Calculated properties

Sn$_2$CGe (Pmm2, No. 25); PBEsol; unit cell volume (Z = 1) 84.41 Å³
RbAlAsH (P63mc); LDA; unit cell volume (8 atoms) 176.0 Å³
hafnium titanium selenide HfTiSe$_4$ (Cmmm, No. 65); r2SCAN; unit cell volume (12 atoms) 292.2 Å³
calcium manganese phosphide CaMn$_2$P$_2$ (P$\bar{3}$m1, No. 164); PET-OMat-S (machine-learned potential); unit cell volume 85.01 Å³; number of formula units Z 1
theta-Ni2Si (P63/mmc); revTPSS; unit cell volume 63.37 Å³; number of atoms in the cell 6
LiFePt3O8 (R-3m); r2SCAN; unit cell volume (hexagonal axes) 468.4 Å³; number of formula units Z 3; volume per atom 12.01 Å³
Sc$_2$Ir$_3$Ga intermetallic (P6$_3$/mmc, No. 194); r2SCAN; unit cell volume 196.4 Å³; number of atoms in the cell 12; volume per atom 16.37 Å³
FeCoPtNi intermetallic (P4/mmm, No. 123); PBE; unit cell volume (8 atoms) 99.67 Å³
hexagonal-diamond Ge (P6$_3$/mmc, No. 194); Tersoff (force field); unit cell volume 90.51 Å³; number of atoms in the cell 4
AmRhSr3O6 (R-3c, rhombohedral); r2SCAN; unit cell volume (hexagonal axes, Z = 6) 960.3 Å³
TiCo$_4$Ni$_4$ intermetallic (I4/mmm, No. 139); SevenNet-0 (machine-learned potential); unit cell volume 198.4 Å³; number of formula units Z 2
InGa2S3 (C2/m); optPBE-vdW; unit cell volume (Z = 4) 589.3 Å³
Sm$_2$O$_2$Te (I4/mmm, No. 139); r2SCAN; unit cell volume 205.0 Å³; number of formula units Z 2
diamond cubic Si (Fd$\bar{3}$m, No. 227); PET-OMat-S (machine-learned potential); unit cell volume 163.4 Å³; number of atoms in the cell 8; volume per atom 20.42 Å³
RbBrCl (I4/mmm, No. 139); r2SCAN+rVV10; unit cell volume (Z = 4) 424.0 Å³
ScAu$_2$Zn$_2$Ga intermetallic (P$\bar{3}$m1, No. 164); r2SCAN; unit cell volume 101.5 Å³; number of formula units Z 1
Cd$_3$MgS$_2$Te$_2$ (R3m, No. 160); PBEsol; unit cell volume (hexagonal axes) 691.8 Å³; number of formula units Z 3
Ra2ThO4 (P21/c); HSE06; unit cell volume 292.2 Å³; number of formula units Z 2
Li$_3$TlTe$_2$Se (P4/mmm, No. 123); PBE; unit cell volume (7 atoms) 203.8 Å³
Al$_3$As$_2$N (Cmc2$_1$, No. 36); PBEsol; unit cell volume 422.3 Å³; number of atoms in the cell 24
MoCuAl intermetallic (P4/nmm, No. 129); MACE-MPA-0 (machine-learned potential); unit cell volume 85.21 Å³; number of formula units Z 2
SrTaNO$_2$ (I4cm, No. 108); PBEsol; unit cell volume (20 atoms) 259.5 Å³
AgCuAl$_2$ intermetallic (P6$_3$mc, No. 186); TM; unit cell volume 120.6 Å³; number of atoms in the cell 8; volume per atom 15.08 Å³
sinhalite (MgAlBO$_4$); HSE06; unit cell volume (28 atoms) 241.6 Å³